Simulation summary

r2SCAN+rVV10 run on C6H4MoN6O8Zn2 (I-42m) finished: zinc phonon band centre = 182 1/cm, molybdenum phonon band centre = 300 1/cm, carbon phonon band centre = 876 1/cm, oxygen phonon band centre = 449 1/cm, nitrogen phonon band centre = 808 1/cm, hydrogen phonon band centre = 1649 1/cm
r2SCAN run on YPd2O4 (I41/a) finished: yttrium phonon band centre = 173 1/cm, palladium phonon band centre = 208 1/cm, oxygen phonon band centre = 461 1/cm
r2SCAN run on strontium platinum oxide Sr3PtO6 (R-3, No. 148) finished: strontium phonon band centre = 140 1/cm, platinum phonon band centre = 195 1/cm, oxygen phonon band centre = 380 1/cm
r2SCAN+rVV10 run on SnHgCu2Te2S2 (C2, No. 5) finished: average phonon frequency = 144 1/cm, Debye temperature from the first moment of the phonon density of states = 276 K, width of the largest phonon bandgap = 52 1/cm, phonon zero-point energy EZP = 26.7 meV atom⁻¹, specific heat at constant volume at 298 K = 0.247 J/(g K)
r2SCAN run on calcium yttrium bismuth oxide Ca2YBiO6 (R3, No. 146) finished: calcium phonon band centre = 221 1/cm, yttrium phonon band centre = 194 1/cm, bismuth phonon band centre = 161 1/cm, oxygen phonon band centre = 384 1/cm
r2SCAN run on barium europium platinum oxide BaEu2PtO5 (P-4b2, No. 117) finished: barium phonon band centre = 90 1/cm, europium phonon band centre = 127 1/cm, platinum phonon band centre = 156 1/cm, oxygen phonon band centre = 352 1/cm
r2SCAN+rVV10 run on rock-salt SrSe (Fm-3m) finished: strontium phonon band centre = 117 1/cm, selenium phonon band centre = 123 1/cm
r2SCAN run on titanium niobium nitride Ti3NbN4 (Pm-3m, No. 221) finished: titanium phonon band centre = 221 1/cm, niobium phonon band centre = 175 1/cm, nitrogen phonon band centre = 517 1/cm
r2SCAN run on scandium phosphide Sc3P (Pnma, No. 62) finished: scandium phonon band centre = 188 1/cm, phosphorus phonon band centre = 251 1/cm
r2SCAN run on CuAl3Se5 (P1) finished: copper phonon band centre = 113 1/cm, aluminum phonon band centre = 308 1/cm, selenium phonon band centre = 152 1/cm
r2SCAN run on Be4Si2O9H2 (Cmc2_1, No. 36) finished: beryllium phonon band centre = 678 1/cm, hydrogen phonon band centre = 1702 1/cm, silicon phonon band centre = 605 1/cm, oxygen phonon band centre = 540 1/cm
r2SCAN+U run on magnesium manganese oxide Mg3MnO4 (Pmmm, No. 47) finished: magnesium phonon band centre = 332 1/cm, manganese phonon band centre = 213 1/cm, oxygen phonon band centre = 420 1/cm
r2SCAN run on lanthanum rhenium oxide La2ReO5 (I4/m, No. 87) finished: lanthanum phonon band centre = 132 1/cm, rhenium phonon band centre = 200 1/cm, oxygen phonon band centre = 395 1/cm
r2SCAN run on Ba3Sc2MoO9 (P-3m1) finished: barium phonon band centre = 102 1/cm, scandium phonon band centre = 291 1/cm, molybdenum phonon band centre = 268 1/cm, oxygen phonon band centre = 379 1/cm
r2SCAN+rVV10 run on Zn(NO3)2·2H2O (P2_1/c, No. 14) finished: zinc phonon band centre = 157 1/cm, nitrogen phonon band centre = 938 1/cm, hydrogen phonon band centre = 1687 1/cm, oxygen phonon band centre = 476 1/cm
r2SCAN+U run on GaCr(BO3)2 (R-3) finished: gallium phonon band centre = 228 1/cm, chromium phonon band centre = 321 1/cm, boron phonon band centre = 905 1/cm, oxygen phonon band centre = 557 1/cm
r2SCAN+U run on orthorhombic perovskite VScO3 finished: scandium phonon band centre = 257 1/cm, vanadium phonon band centre = 308 1/cm, oxygen phonon band centre = 437 1/cm
r2SCAN+rVV10 run on C4H4CoN2O6V2 (C2/c, No. 15) finished: cobalt phonon band centre = 208 1/cm, vanadium phonon band centre = 394 1/cm, carbon phonon band centre = 858 1/cm, oxygen phonon band centre = 443 1/cm, nitrogen phonon band centre = 723 1/cm, hydrogen phonon band centre = 1673 1/cm
r2SCAN run on Cu2InGaSe4 (I-42m) finished: average phonon frequency = 145 1/cm, Debye temperature from the first moment of the phonon density of states = 278 K, width of the largest phonon bandgap = 13 1/cm, phonon zero-point energy EZP = 27.0 meV atom⁻¹, specific heat at constant volume at 298 K = 0.303 J/(g K)
r2SCAN run on CaAlO(BO3) (Ccc2) finished: calcium phonon band centre = 219 1/cm, aluminum phonon band centre = 486 1/cm, boron phonon band centre = 907 1/cm, oxygen phonon band centre = 500 1/cm
r2SCAN run on sodium thiocarbonate (Na2CS3) (C2/c, No. 15) finished: sodium phonon band centre = 137 1/cm, carbon phonon band centre = 683 1/cm, sulfur phonon band centre = 231 1/cm
r2SCAN+rVV10 run on potassium zinc arsenide KZnAs (P-6m2, No. 187) finished: potassium phonon band centre = 114 1/cm, zinc phonon band centre = 152 1/cm, arsenic phonon band centre = 146 1/cm
r2SCAN+rVV10 run on ordered HgTe0.25S0.75 (Pmn2_1, No. 31) finished: average phonon frequency = 129 1/cm, Debye temperature from the first moment of the phonon density of states = 248 K, width of the largest phonon bandgap = 61 1/cm, phonon zero-point energy EZP = 24.0 meV atom⁻¹, specific heat at constant volume at 298 K = 0.185 J/(g K)
r2SCAN+rVV10 run on Ba3OSe2 (C2/c) finished: barium phonon band centre = 85 1/cm, oxygen phonon band centre = 312 1/cm, selenium phonon band centre = 100 1/cm